Computed values

Cu₂SO₄ (copper(I) sulfate) [Fddd, #70], n-type conduction by HSE06 with spin–orbit coupling → thermopower S with 1e+18 carriers/cm³ at 900 K -616 uV/K, thermopower S with 1e+19 carriers/cm³ at 900 K -418 uV/K, thermopower S with 1e+20 carriers/cm³ at 900 K -226 uV/K, thermopower S with 1e+21 carriers/cm³ at 900 K -74 uV/K
S₄SiSnSr [P2₁/m, #11], n-type conduction by HSE06 with spin–orbit coupling → thermopower S with 1e+18 carriers/cm³ at 900 K -675 uV/K, thermopower S with 1e+19 carriers/cm³ at 900 K -477 uV/K, thermopower S with 1e+20 carriers/cm³ at 900 K -278 uV/K, thermopower S with 1e+21 carriers/cm³ at 900 K -83 uV/K
Bi₂SSe₂ [Immm, #71], n-type conduction by HSE06 with spin–orbit coupling → thermopower S with 1e+18 carriers/cm³ at 900 K -64 uV/K, thermopower S with 1e+19 carriers/cm³ at 900 K -110 uV/K, thermopower S with 1e+20 carriers/cm³ at 900 K -166 uV/K
PbP7 [P21/c], holes by r2SCAN with spin–orbit coupling (remark: The undoped crystal's own electrons and holes change the coefficient by 10 μV/K or more up to 10¹⁸ per cm³ at 900 K, and the second set's often at heavier doping and lower temperature too. Those values hang on the gap, and on giving electrons and holes the same relaxation time. r2SCAN usually makes a gap too narrow. HSE06 gives these bands a gap of 1.21 eV) → thermopower S with 1e+18 carriers/cm³ at 900 K 477 uV/K, thermopower S with 1e+19 carriers/cm³ at 900 K 423 uV/K, thermopower S with 1e+20 carriers/cm³ at 900 K 232 uV/K, thermopower S with 1e+21 carriers/cm³ at 900 K 59 uV/K